First-principles data

Compound & Symmetry & System & Functional & Remark & Result \\
\hline
Ba2AgAl3 & Cm, No. 8 & - & r2SCAN & - & average Ba Bader charge 1.15 e; average Ag Bader charge -1.34 e; average Al Bader charge -0.32 e \\
ordered FrNa0.5Li0.5S & P-4m2, No. 115 & - & SOGGA11-X & - & calculated Eg 4.93 eV \\
La3FeAlS7 & P63 & - & r2SCAN & - & specific heat capacity at constant volume cV (T = 298 K) 0.377 J g⁻¹ K⁻¹ \\
V3Rh & Immm, No. 71 & - & r2SCAN & - & ε2 at 3 eV excluding the intraband (Drude) term 26; ε2 at 5 eV excluding the intraband (Drude) term 10 \\
Mg2Hg4Se5S & Cm, No. 8 & (100) biaxial strain, ε∥ = +1.5%, ε⊥ = 0 & HSE06 & without LO-TO splitting & top zone-centre optical mode 314 cm⁻¹ \\
Zr2CrWTa4C8 & P-1 & +3% biaxial strain in the (001) plane & vdW-DF-cx & - & density of electronic states g(E) within roughly 0.4 eV on either side of the Fermi level 0.374 states/eV per atom; spin polarization around the Fermi energy 4.31 %; maximum atom-resolved spin moment 2.219 μ_B \\
ordered Sn1.5Si0.5Pb & P3m1, No. 156 & lattice parameters set to Sn3Ge2Si values & r2SCAN & - & density of electronic states g(E) within roughly 0.4 eV on either side of the Fermi level 0.146 states/eV per atom \\
Hf3Te2(001) (I4/mmm)/Rh2O3(100) (Pbcn) stack & - & - & r2SCAN+rVV10 with HSE06 band edges & this method failed a lab check: a barrier's change between two metals on one substrate & Schottky barrier Φn 1.48 eV; Schottky barrier Φp 1.08 eV \\
Pd4Ag3Cd & I4/mmm & - & PBEsol & - & shear modulus of elasticity 42 GPa; elastic modulus 115 GPa \\
Be2AsN3 & Cmc2_1, No. 36 & - & DD-RSH-CAM & - & calculated Eg 5.90 eV \\
Laves phase U2Fe3Ge & - & - & r2SCAN & - & average volume per atom 15.6 A^3/atom \\
Ta4NbTiC3 & P3m1, No. 156 & - & r2SCAN & - & average volume per atom 13.7 A^3/atom \\
CsMnBr2Cl & P4/mmm, No. 123 & - & r2SCAN+U+rVV10 shifted to the HSE06 gap & - & photon energy hν at the 1 per micron onset of direct absorption 4.84 eV; calculated excess of the optical onset over the energy gap 0.42 eV; photon energy hν at the 10 per micron onset of direct absorption 5.15 eV; linear absorption coefficient (direct transitions, 589 nm) 0.00 per μm; ideal solar cell efficiency for a 0.5 μm thick absorber with direct absorption only 0.0 % \\
Na3AcPu2S6 & C2/m, No. 12 & - & r2SCAN & - & E_hull 10 meV atom⁻¹; atomization energy per atom 4.57 eV/atom; density 5.38 g cm⁻³; formation enthalpy with spin-orbit coupling -1.971 eV/atom \\
Hg2Sn4Se5Te & P3m1 & - & r2SCAN & - & heat of formation -0.29 eV/atom \\
ScMn2Co4Ga & P4/mmm, No. 123 & - & revTPSS & the magnetic order is undecided & net magnetization 1.05 μ_B/atom \\
CaZnF4 & I4_1/a, No. 88 & n-type conduction & HSE06 with spin–orbit coupling & - & maximum PF/τ at 300 K 3.1 ×10¹⁰ W/(m K² s); maximum PF/τ at 600 K 8.8 ×10¹⁰ W/(m K² s); maximum PF/τ at 900 K 16 ×10¹⁰ W/(m K² s) \\
PdAuSb2 & P-3m1, No. 164 & - & r2SCAN & - & bulk elastic modulus 99 GPa \\
HfZr2 & P6/mmm, No. 191 & - & r2SCAN & - & bulk elastic modulus 104 GPa \\
amorphous La64Ti36 oxide & - & - & r2SCAN+rVV10 & a learned potential made the glass & harmonic specific heat at 500 K 0.459 J g⁻¹ K⁻¹; harmonic specific heat at 600 K 0.471 J g⁻¹ K⁻¹ \\
K2Bi(CO3)(PO4) & P2_1/m, No. 11 & - & r2SCAN & - & heat of formation -2.01 eV/atom \\
a-SiAlOxNy (Si:Al = 68:32, O:N = 51:49) & - & - & r2SCAN & a learned potential made the glass & static dielectric constant 7.872 \\
Cu3Al & Imm2 & on the lattice of Ag3Al & r2SCAN & - & calculated Eg 0.00 eV \\
NiRh4Ga5 & P4/mmm, No. 123 & - & r2SCAN & - & heat of formation -0.64 eV/atom \\
Cd3O2S & Cc, No. 9 & O self-interstitial (O(i)) & HSE06 & - & (2+/+) charge transition level above the VBM 0.07 eV; (2+/+) charge transition level below the CBM 1.08 eV; (+/0) charge transition level above the VBM 0.67 eV; (+/0) charge transition level below the CBM 0.48 eV \\
La3Sn & I4/mmm & - & r2SCAN & - & heat of formation -0.52 eV/atom \\
Mn2IBr2F & P3m1 & - & r2SCAN+U+rVV10 & - & average volume per atom 23.8 A^3/atom \\
TlGdZnS3 & Cmcm, No. 63 & - & r2SCAN+rVV10 & - & effective mass of electrons 2.20 m0 \\
ZnGa2S4 & P-42m & Zn on Ga's site & r2SCAN with HSE06 band edges & further charges may be stable & (0/-) charge transition level above the VBM 0.72 eV; (0/-) charge transition level below the CBM 2.45 eV \\
K2LiSb & R3m, No. 160 & - & PET-MAD-S 1.6 (machine-learned potential) & - & minimum optical phonon frequency ω_min at the Γ point (imaginary modes negative) 100.1 cm⁻¹ \\
YPt5As & P4/mmm, No. 123 & - & PBEsol & - & density of electronic states g(E) within roughly 0.2 eV on either side of the Fermi level 0.271 states/eV per atom; modulus of rigidity (Hill average) 67.46 GPa; Young's modulus E in the Hill approximation 182.0 GPa; elastic stiffness constant C11 275.6 GPa; elastic stiffness constant C12 184.0 GPa; elastic stiffness constant C13 148.3 GPa \\
cubic SrVO3 & Pm-3m & (210) surface & r2SCAN & - & surface formation energy 1.21 J m⁻² \\